First-principles data

MgMn2O8 (space group P-3m1) by LDA → calculated minimum vertical band gap 1.737 eV
La4ScAg (space group P4/mmm) by r2SCAN → interband ε2 at 0.5 eV 58, interband ε2 at 0.75 eV 39, interband ε2 at 1 eV 41, interband ε2 at 1.25 eV 39, interband ε2 at 1.5 eV 34, interband ε2 at 2 eV 20
Mo4O11 (space group P1) by r2SCAN+U → effective mass of electrons in the [1−10] direction 0.32 m_e, electron mass 15° off the [110] direction 6.9 m_e, electron effective mass me* at 9° from the (001) normal 23 m_e
CoPt5 (space group P4/mmm) by r2SCAN → Co 3d partial density of states at the Fermi level per eV per Co atom 1.05, Pt 5d partial density of states at the Fermi level per eV per Pt atom 0.99
cubic MgTe2(110) grown on cubic InP(110) by r2SCAN+rVV10 with HSE06 band edges → valence band discontinuity ΔEv (positive if higher in MgTe2) -0.00716 eV, conduction band discontinuity ΔEc (positive if higher in MgTe2) 0.353 eV
scandium(III) selenide (Sc2Se3) (space group Pnma), (001) biaxial strain, ε = +1.5% by r2SCAN → calculated Eg 0.5 eV [lab value: unstrained Sc2Se3 (Fddd): band gap 2.13 eV]
Y4GeO8 (space group Pnma), cerium substituting for yttrium (CeY), direct coordinates 0.02 0.25 0.03, Wyckoff symbol 4c by r2SCAN with HSE06 band edges → full width at half maximum of the emission band at 300 K for hole capture at charge 0 0.63 eV
cubic BaZrO3(110) covered by orthorhombic ScAlN2(010) [wurtzite (10-10)] by r2SCAN+rVV10 → ideal work of separation 1.55 J/m², minimum interfacial distance 2.12 Å, interface dipole potential step ΔV -0.330 eV
Au(001) on TiO2-ended SrTiO3(001) (cubic perovskite structure) by r2SCAN+rVV10 with HSE06 band edges → Schottky barrier height for electrons 0.69 eV
La4MnOSe6 (space group P6_3mc) by r2SCAN → average La vibrational frequency ωav 106 1/cm, average Mn vibrational frequency ωav 124 1/cm, average O vibrational frequency ωav 330 1/cm, average Se vibrational frequency ωav 127 1/cm
NaNbS2 (space group P-6m2), (0001) biaxial strain, ε = -3% by LDA → calculated minimum vertical band gap 1.466 eV
rhombohedral Ge4As2Te7(0001) grown on cubic Ge(111) by r2SCAN+rVV10 with HSE06 band edges → valence band discontinuity ΔEv (positive if higher in Ge4As2Te7) 0.0149 eV